Ba$_{2}$Pt$_{4}$AgIn$_{3}$ in P-4m2, No. 115 by r²SCAN → mean Bader charge (Ba) 1.35 e, mean Bader charge (Pt) -1.08 e, mean Bader charge (Ag) -0.06 e, mean Bader charge (In) 0.56 e
MgRhAl2 in Cmcm by r²SCAN → mean Bader charge (Mg) 1.58 e, mean Bader charge (Rh) -3.90 e, mean Bader charge (Al) 1.16 e
Y$_{5}$Cu$_{2}$In in I4/mcm, No. 140 by r²SCAN → mean Bader charge (Y) 1.32 e, mean Bader charge (Cu) -1.98 e, mean Bader charge (In) -2.50 e
ThTi$_{2}$O$_{6}$ in C2/m, No. 12 by r²SCAN → mean Bader charge (Th) 2.85 e, mean Bader charge (Ti) 2.35 e, mean Bader charge (O) -1.26 e
Ce$_{3}$In$_{5}$ in Cmcm, No. 63 by r²SCAN → mean Bader charge (Ce) 1.30 e, mean Bader charge (In) -0.78 e
Cr3S4-type Co$_{3}$Se$_{4}$ by r²SCAN → mean Bader charge (Co) 0.63 e, mean Bader charge (Se) -0.47 e
Y$_{2}$Ru$_{3}$Al in R-3m, No. 166 by r²SCAN → mean Bader charge (Y) 1.56 e, mean Bader charge (Ru) -1.44 e, mean Bader charge (Al) 1.22 e
BaPt$_{5}$Ga$_{3}$ in Cmcm, No. 63 by r²SCAN → mean Bader charge (Ba) 1.37 e, mean Bader charge (Pt) -0.69 e, mean Bader charge (Ga) 0.70 e
LaPt$_{3}$Sn in I4mm, No. 107 by r²SCAN → mean Bader charge (La) 1.67 e, mean Bader charge (Pt) -0.77 e, mean Bader charge (Sn) 0.63 e
CsRbVS$_{3}$ in C2/m, No. 12 by r2SCAN+rVV10 → mean Bader charge (Cs) 0.82 e, mean Bader charge (Rb) 0.83 e, mean Bader charge (V) 1.51 e, mean Bader charge (S) -1.05 e
WPt$_{12}$Cu$_{3}$ in P4/mmm, No. 123 by r²SCAN → mean Bader charge (W) 1.46 e, mean Bader charge (Pt) -0.24 e, mean Bader charge (Cu) 0.48 e
La12Ni6Si in Im-3 by r²SCAN → mean Bader charge (La) 0.88 e, mean Bader charge (Ni) -1.36 e, mean Bader charge (Si) -1.98 e
Ba$_{3}$Cu$_{2}$Ga$_{2}$ in C2/m, No. 12 by r²SCAN → mean Bader charge (Ba) 1.12 e, mean Bader charge (Cu) -0.71 e, mean Bader charge (Ga) -0.97 e
As$_{2}$Te$_{2}$Se in R-3m, No. 166 by r2SCAN+rVV10 → mean Bader charge (As) 0.34 e, mean Bader charge (Te) -0.10 e, mean Bader charge (Se) -0.49 e
Y$_{7}$Pt$_{2}$S$_{2}$ in Imm2, No. 44 by r²SCAN → mean Bader charge (Y) 1.39 e, mean Bader charge (Pt) -3.05 e, mean Bader charge (S) -1.68 e
Ba$_{2}$Cu$_{2}$GaF$_{12}$ in P-1, No. 2 by r²SCAN → mean Bader charge (Ba) 1.77 e, mean Bader charge (Cu) 1.60 e, mean Bader charge (Ga) 2.20 e, mean Bader charge (F) -0.75 e